Computed values

- orthorhombic SrThBr6 (Pmma, #51), valence-band holes: HSE06 with spin–orbit coupling peak τ-scaled power factor σS²/τ at 300 K 4.2 ×10¹⁰ W/(m K² s), peak τ-scaled power factor σS²/τ at 600 K 9.0 ×10¹⁰ W/(m K² s), peak τ-scaled power factor σS²/τ at 900 K 12 ×10¹⁰ W/(m K² s)
- orthorhombic CaNiC2 (Amm2, #38): r2SCAN meta-GGA shear elastic modulus 79.9 GPa, modulus of elasticity in tension 196 GPa, Poisson coefficient 0.23, density ρ 4.10 g/cm^3, bulk modulus of elasticity 111 GPa, elastic anisotropy (universal index) 0.97
- tetragonal Cs3MnCl5 (I4/mcm, #140): r²SCAN+U+rVV10 shifted to the HSE06 gap direct absorption edge (α = 1 μm⁻¹) 5.87 eV, calculated absorption onset energy minus bandgap 0.07 eV, direct absorption edge (α = 10 μm⁻¹) 6.80 eV, direct contribution to the absorption coefficient at 589 nm 0.00 per μm, ideal PCE at 0.5 μm absorber thickness (direct transitions only) 0.0 %
- monoclinic K2CdPt2O6 (C2/m, #12): r2SCAN meta-GGA shear elastic modulus 39.3 GPa, modulus of elasticity in tension 102 GPa, Poisson coefficient 0.30, density ρ 6.98 g/cm^3, bulk modulus of elasticity 81.4 GPa, elastic anisotropy (universal index) 1.5
- K6CuSi2O8 (P-1): r²SCAN and HSE06 ε∞ 2.46, ε_ion 4.13, optical index n 1.57, birefringence Δn 0.099, normal-incidence reflectivity from ε∞ 0.049, electronic polarizability 22.5 Å³ per formula unit
- monoclinic Ir3Zn (C2/m, #12): r2SCAN meta-GGA Ir–Zn nearest-neighbor distance 2.66 angstrom, closest Ir–Ir contact distance 2.68 angstrom
- cubic GeTe (Fm-3m), electrons: HSE06 with spin–orbit coupling peak τ-scaled power factor σS²/τ at 300 K 47 ×10¹⁰ W/(m K² s), peak τ-scaled power factor σS²/τ at 600 K 190 ×10¹⁰ W/(m K² s), peak τ-scaled power factor σS²/τ at 900 K 380 ×10¹⁰ W/(m K² s)
- monoclinic ordered CuAl0.5Ga0.5O2 (P2/c, #13), superlattice with 2/2 periodicity: TPSS (remark: doubtful: it includes the strain energy of another functional's geometry) E_f -1.73 eV/atom
- Hg5ZnSe2Te4 (P3m1): r2SCAN meta-GGA density ρ 7.430 g/cm^3, mean NN distance 2.706 angstrom, a-axis length 4.506 angstrom, c 22.08 angstrom, avg. NN distance (Se) 2.555 angstrom
- cubic PdAlSb (F-43m, #216), lattice fixed to that of NiAlSb: SevenNet-l3i5 (machine-learned potential) (remark: without LO-TO splitting) highest optical phonon frequency at Γ 277 cm⁻¹
- CsYZnSe3 (Cmcm): r²SCAN+rVV10 density ρ 4.89 g/cm^3, energy above the lowest-energy combination of other phases -27 meV per atom, cohesive energy 4.14 eV/atom; vs experiment: density 4.864 g/cm³ (orthorhombic, single crystal, 153 K, X-ray density)
- tetragonal K2YbI4 (I4/mmm, #139): r²SCAN+rVV10 electron mass m* in the basal (ab) plane 0.33 m0, electron effective mass along the c axis 6.6 m0
- monoclinic Ag2ScTe3 (P21/m, #11): r²SCAN+rVV10 DOS at EF 0.38 per eV per atom
- monoclinic HfTi4Mn (C2/m, #12), -1.2% (001) biaxial strain: HSE06 hybrid DFT calculated electronic band gap 0.00 eV
- monoclinic SrGeRuO5 (C2/c, #15), absolute temperature 300 K: r2SCAN meta-GGA 100 × F_cubic/F_harmonic at classical thermal displacements 16, percent of heat-carrying phonon scattering due to four-phonon processes 8, percentage contribution of tunneling to thermal conductivity 7
- hexagonal Ti3GaC2 (P63/mmc, #194), absolute temperature 600 K: r2SCAN meta-GGA 100 × F_cubic/F_harmonic at classical thermal displacements 17, percent of heat-carrying phonon scattering due to four-phonon processes 7, percentage contribution of tunneling to thermal conductivity 2
- orthorhombic KSr2UO5 (Immm, #71): r²SCAN+U shifted to the HSE06 gap direct absorption edge (α = 1 μm⁻¹) 5.05 eV, calculated absorption onset energy minus bandgap 1.44 eV, direct absorption edge (α = 10 μm⁻¹) 5.40 eV, direct contribution to the absorption coefficient at 589 nm 0.00 per μm, ideal PCE at 0.5 μm absorber thickness (direct transitions only) 0.1 %
- tetragonal Cr3RuRh2 (P4/mmm, #123): r2SCAN meta-GGA volume 13.5 Å³/atom
- half-Heusler ScNiBi: r²SCAN+rVV10 density ρ 8.78 g/cm^3, energy above the lowest-energy combination of other phases -139 meV per atom, cohesive energy 4.60 eV/atom
- melt-quenched amorphous Te0.4Sb0.36Ge0.24: r²SCAN with HSE06's shift (remark: a learned potential made the glass) n(1550 nm) 5.398
- 2H-WS2 (P63/mmc, #194), zirconium substituting for tungsten: r²SCAN+rVV10 with HSE06 band edges (remark: further charges may be stable) no-phonon line energy for hole trapping by the defect in charge state -2 0.80 eV, structural relaxation energy after a defect of charge -2 captures a hole 0.01 eV, luminescence peak if a centre of charge -2 captures a hole radiatively 0.79 eV, photoluminescence linewidth at 300 K for recombination of a valence-band hole with the defect in charge state -2 0.05 eV
- CeTaN3 (Pnma): r²SCANh calculated smallest direct band-gap energy Eg,dir 1.11 eV, calculated band gap in the presence of spin-orbit coupling 1.08 eV, density ρ 9.62 g/cm^3, energy above the lowest-energy combination of other phases 24 meV per atom
- tetragonal LaAu2GeSi (I4mm, #107): WC DOS within ~0.2 eV of EF 0.272 states/eV per atom
- rhombohedral BaCa6V4O17 (R-3m, #166): r²SCAN shifted to the HSE06 gap refractive index at 589 nm (E ⊥ c) 2.00, refractive index for 589 nm light polarised parallel to the c-axis 1.94